{"compound": "rhombohedral Am₆O₁₂W", "space_group": "R3̄", "method": "r²SCAN", "average partial charge on americium by Bader partitioning [e]": 2.06, "average partial charge on tungsten by Bader partitioning [e]": 3.10, "average partial charge on oxygen by Bader partitioning [e]": -1.29}
{"compound": "SrPdPtAl5", "space_group": "Imm2", "method": "r²SCAN", "average partial charge on strontium by Bader partitioning [e]": 1.37, "average partial charge on palladium by Bader partitioning [e]": -3.54, "average partial charge on platinum by Bader partitioning [e]": -4.21, "average partial charge on aluminum by Bader partitioning [e]": 1.28}
{"compound": "trigonal CsNaO₈Os₂", "space_group": "P3̄m1", "method": "r²SCAN", "average partial charge on cesium by Bader partitioning [e]": 0.92, "average partial charge on sodium by Bader partitioning [e]": 0.91, "average partial charge on osmium by Bader partitioning [e]": 2.59, "average partial charge on oxygen by Bader partitioning [e]": -0.88}
{"compound": "monoclinic AgLa₄Ru", "space_group": "C2/c", "method": "r²SCAN", "average partial charge on lanthanum by Bader partitioning [e]": 0.94, "average partial charge on ruthenium by Bader partitioning [e]": -2.03, "average partial charge on silver by Bader partitioning [e]": -1.73}
{"compound": "hexagonal AuInMg", "space_group": "P6̄2m", "method": "r²SCAN", "average partial charge on magnesium by Bader partitioning [e]": 1.59, "average partial charge on gold by Bader partitioning [e]": -1.69, "average partial charge on indium by Bader partitioning [e]": 0.10}
{"compound": "orthorhombic Bi₃Br₂KO₄", "space_group": "Amm2", "method": "r²SCAN", "average partial charge on potassium by Bader partitioning [e]": 0.84, "average partial charge on bismuth by Bader partitioning [e]": 1.87, "average partial charge on oxygen by Bader partitioning [e]": -1.24, "average partial charge on bromine by Bader partitioning [e]": -0.75}
{"compound": "monoclinic AsGaPd₂", "space_group": "P2₁/c", "method": "r²SCAN", "average partial charge on palladium by Bader partitioning [e]": -0.31, "average partial charge on gallium by Bader partitioning [e]": 0.59, "average partial charge on arsenic by Bader partitioning [e]": 0.02}
{"compound": "triclinic C₄H₈Cl₃MoO₂", "space_group": "P1̄", "method": "r2SCAN+rVV10", "average partial charge on molybdenum by Bader partitioning [e]": 2.27, "average partial charge on hydrogen by Bader partitioning [e]": 0.06, "average partial charge on carbon by Bader partitioning [e]": 0.19, "average partial charge on oxygen by Bader partitioning [e]": -0.91, "average partial charge on chlorine by Bader partitioning [e]": -0.55}
{"compound": "tetragonal AlSiZr₄", "space_group": "P4/mcc", "method": "r²SCAN", "average partial charge on zirconium by Bader partitioning [e]": 0.76, "average partial charge on aluminum by Bader partitioning [e]": -1.32, "average partial charge on silicon by Bader partitioning [e]": -1.72}
{"compound": "CuAgZn2", "space_group": "P4/mmm", "method": "r²SCAN", "average partial charge on copper by Bader partitioning [e]": -0.10, "average partial charge on silver by Bader partitioning [e]": -0.35, "average partial charge on zinc by Bader partitioning [e]": 0.23}
{"compound": "monoclinic C₁₀H₈IN₃NiO", "space_group": "C2/m", "method": "r2SCAN+rVV10", "average partial charge on nickel by Bader partitioning [e]": 0.83, "average partial charge on carbon by Bader partitioning [e]": 0.20, "average partial charge on oxygen by Bader partitioning [e]": -0.45, "average partial charge on nitrogen by Bader partitioning [e]": -0.86, "average partial charge on hydrogen by Bader partitioning [e]": 0.09, "average partial charge on iodine by Bader partitioning [e]": -0.50}
{"compound": "Zr2FeSb", "space_group": "P21/m", "method": "r²SCAN", "average partial charge on zirconium by Bader partitioning [e]": 1.33, "average partial charge on iron by Bader partitioning [e]": -1.25, "average partial charge on antimony by Bader partitioning [e]": -1.41}
{"compound": "orthorhombic HfNb₂Sb", "space_group": "Cmcm", "method": "r²SCAN", "average partial charge on hafnium by Bader partitioning [e]": 1.21, "average partial charge on niobium by Bader partitioning [e]": 0.20, "average partial charge on antimony by Bader partitioning [e]": -1.61}
{"compound": "hexagonal CInTaTi", "space_group": "P6̄m2", "method": "r²SCAN", "average partial charge on titanium by Bader partitioning [e]": 1.48, "average partial charge on tantalum by Bader partitioning [e]": 1.23, "average partial charge on indium by Bader partitioning [e]": -0.65, "average partial charge on carbon by Bader partitioning [e]": -2.05}
{"compound": "triclinic C₃₄H₃₂N₂O₄", "space_group": "P1̄", "method": "r2SCAN+rVV10", "average partial charge on carbon by Bader partitioning [e]": 0.10, "average partial charge on hydrogen by Bader partitioning [e]": 0.13, "average partial charge on oxygen by Bader partitioning [e]": -1.29, "average partial charge on nitrogen by Bader partitioning [e]": -1.19}
{"compound": "monoclinic C₁₀H₆I₂", "space_group": "Cc", "method": "r2SCAN+rVV10", "average partial charge on carbon by Bader partitioning [e]": -0.07, "average partial charge on hydrogen by Bader partitioning [e]": 0.07, "average partial charge on iodine by Bader partitioning [e]": 0.14}